First-principles data

According to r2SCAN+rVV10 with HSE06 band edges, a silver antisite on the cadmium site in AgCd2AlTe4 [I-42m, #121] (under the most favorable growth conditions for the defect) has a formation energy with Fermi level at valence band top (charge 0) of 0.82 eV and a formation energy with Fermi level at valence band top (charge -1) of 0.96 eV.
In experiments on unstrained Mn3Ge (D0_22, I4/mmm), the saturation moment per atom is 0.23 μB (298 K, composition Mn3.4Ge). At the PBEsol level, Mn3Ge [P6_3/mmc, #194] ([1-100] axis strained uniaxially by +0.8%) shows a net moment of 1.1 μB per atom.
At the r2SCAN+rVV10 level, KNpTe2 [R-3m, #166] shows a band centre from the valence band top (filled shells, Te 5s) of -10.77 eV, an electrons per atom (filled shells, Te 5p) of 4.7 and a band centre from the valence band top (filled shells, Te 5p) of -2.38 eV.
At the r2SCAN+U level, AgCoAsO4 [I-4] shows a magnetisation of 0.33 T.
At the PBEsol level, Mn5CuGa4 [P4/mmm, #123] shows a theoretical band gap of 0.0 eV.
At the r2SCAN+rVV10 level, Zr15N16 [P-1] shows an energy of formation of -2.0 eV per atom.
According to r2SCAN+rVV10, Sc4PBr6 [Pbam, #55] has a mean Bader basin volume (Sc) of 11.2 Å³, a mean Bader basin volume (P) of 27.6 Å³ and a mean Bader basin volume (Br) of 34.3 Å³.
At the r2SCAN+rVV10 level, Sb2Te3(0001) (R-3m)/CuI(0001)A (P6_3mc) shows a work of separation of 0.44 J/m², a shortest distance across of 2.56 Å and an interface dipole of -0.81 eV.
According to r2SCAN, La2Pd2Pt4Si [I4/mmm, #139] has a states at the Fermi level of 0.41 per eV per atom.
At the r2SCAN+rVV10 level, SrAgTeI [R-3m] shows a hole mass (in the ab plane) of 0.80 m_e and a hole mass (along c) of 34 m_e.
According to r2SCAN+U, ZnFe5O8 [I-4m2, #119] has a nearest neighbours (Zn–O) of 1.98 Å and a nearest neighbours (Fe–O) of 1.99 Å.
According to r2SCAN, Ag3HfF7 [Cm, #8] has a strongest infrared line of 424 cm-1, a strongest infrared line's intensity of 408 km/mol, a total infrared intensity of 2468 km/mol and a highest polar longitudinal frequency of 559 cm-1.
At the r2SCAN+rVV10 level, AuAlSe2 [Ibam, #72] (for T = 600 K) shows a lattice thermal conductivity (a) of 1.8 W/(m K), a lattice thermal conductivity (b) of 0.57 W/(m K) and a lattice thermal conductivity (c) of 2.9 W/(m K).
According to r2SCAN+rVV10, Cs3CeSc2Te6 [C2/m] has an electron mass (at 6° from c) of 0.86 m_e and an electron mass (across that direction) of 0.68 m_e.
According to r2SCAN, LiEuP4O12 (lithium europium tetraphosphate) [C2/c, #15] (for T = 300 K) has a frequency below which heat is carried (50%) of 51 cm-1 and a frequency below which heat is carried (90%) of 167 cm-1.
According to r2SCAN with HSE06 band edges, phosphorus replacing silicon in alpha-silicon nitride (on the 6c site with fractional coordinates (0.09, 0.83, 0.29)) (remark: further charges may be stable) has a zero phonon line (hole capture at charge -1) of 3.90 eV, a relaxation energy (hole capture at charge -1) of 2.24 eV, a mean phonon energy (hole capture at charge -1) of 55 meV, a lower bound on the Huang Rhys factor (hole capture at charge -1) of 41.2, a classical barrier to nonradiative capture (hole capture at charge -1) of 0.31 eV and an emission peak if radiative (hole capture at charge -1) of 1.66 eV.